Simulation summary

VNaCsF$_2$Br$_4$ (space group I-4m2, tetragonal) by DFT-PBEsol (remark: another spin order may be lower) -> net magnetic moment 1.00 μB/formula unit
ThYTe$_4$I (space group Amm2, orthorhombic) by r2SCAN+rVV10 -> net magnetic moment 0.00 μB/formula unit
SnO2 (space group Pbca) by DFT-HSE06 -> net magnetic moment 0.00 μB/formula unit
ScNiBa$_3$GeO$_4$ (space group P4/nmm, tetragonal) by r2SCAN+rVV10 -> net magnetic moment 0.00 μB/formula unit
Y$_6$Ge$_2$C (space group P2$_1$/c, monoclinic) by DFT-r2SCAN -> net magnetic moment 3.54 μB/formula unit
V5RhPt4 (space group P4/mmm) by DFT-r2SCAN -> net magnetic moment 0.00 μB/formula unit
Pb$_3$Cs$_2$F$_{14}$ (space group C2/m, monoclinic) by DFT-r2SCAN -> net magnetic moment 0.00 μB/formula unit
Zn$_2$Ca$_4$Sb$_2$Te$_3$ (space group P-3m1, trigonal) by r2SCAN+rVV10 -> net magnetic moment 0.00 μB/formula unit
cubic TiBaO$_3$ by r2SCAN+U+rVV10 -> net magnetic moment 0.00 μB/formula unit
Zn$_9$O$_9$HF (space group P1, triclinic) by HSE06+D3 -> net magnetic moment 0.00 μB/formula unit
SbFeO$_3$ (space group Pm, monoclinic) by HSEsol (remark: not the ground state) -> net magnetic moment 5.0 μB/formula unit
Li5BiS4 (space group Aem2) by r2SCAN+rVV10 -> net magnetic moment 0.00 μB/formula unit